First-principles data

Na2CN2 (C2/m) by HSE => shortest distance from N to its first shell of neighbours 1.232 Å, longest distance from N to its first shell of neighbours 1.232 Å